{"compound": "B2 Cd5 O14 P2 Zn1", "space_group": "P1, triclinic", "method": "PBEsol", "volume of the conventional unit cell [Å³]": 309.5, "number of formula units Z": 1, "volume per atom [Å³]": 12.89}
{"compound": "Ge1 O3 Rb2 Sn1", "space_group": "P213, cubic", "method": "r²SCAN", "volume of the conventional unit cell [Å³]": 611.0, "number of atoms in the cell": 28}
{"compound": "Al4 As7 Ga3", "space_group": "R3m, rhombohedral", "method": "PBE", "volume of the conventional unit cell (hexagonal axes, 42 atoms) [Å³]": 992.4}
{"compound": "Mo5 Nb1 Ti4", "space_group": "P4/mmm, tetragonal", "method": "PBEsol", "volume of the conventional unit cell (Z = 1) [Å³]": 154.9}
{"compound": "Te2O3F2", "space_group": "P-1", "method": "r²SCAN+D4", "volume of the conventional unit cell [Å³]": 202.0, "number of atoms in the cell": 14}
{"compound": "Al1 Mn2 Sc2", "space_group": "Immm, orthorhombic", "method": "MACE-MPA-0 (machine-learned potential)", "volume of the conventional unit cell (10 atoms) [Å³]": 168.1, "volume per atom [Å³]": 16.81}
{"compound": "Ca1 O6 W1 Zr1", "space_group": "P312, trigonal", "method": "HSE06", "volume of the conventional unit cell [Å³]": 122.3, "number of formula units Z": 1, "volume per atom [Å³]": 13.59}
{"compound": "Ir2 Sc1 Zr1", "space_group": "P4/mmm, tetragonal", "method": "r²SCAN+rVV10", "volume of the conventional unit cell [Å³]": 68.60, "number of atoms in the cell": 4}
{"compound": "Mo2WSe6", "space_group": "Cm", "method": "PET-OMat-S+D3(BJ) (machine-learned potential)", "volume of the conventional unit cell [Å³]": 356.2, "number of formula units Z": 2, "volume per atom [Å³]": 19.79}
{"compound": "K3 Rh3 Se5 Te1", "space_group": "Cm, monoclinic", "method": "PET-OMat-S (machine-learned potential)", "volume of the conventional unit cell (Z = 2) [Å³]": 583.4}
{"compound": "Lu1 Ni1 Zn4", "space_group": "P-6m2, hexagonal", "method": "r²SCAN", "volume of the conventional unit cell (6 atoms) [Å³]": 91.75, "volume per atom [Å³]": 15.29}
{"compound": "As2 Co2 Th1", "space_group": "P4/nmm, tetragonal", "method": "r²SCAN", "volume of the conventional unit cell (10 atoms) [Å³]": 162.3}